DFT results

| Crystal | Method | Remark | Valence band offset Ev(ZrSSe) − Ev(ZnPS3) [eV] |
|---|---|---|---|
| monolayer ZnPS3 stacked on monolayer ZrSSe | r2SCAN+rVV10 with HSE06 band edges | this method failed a lab check: barrier for holes | 0.448 |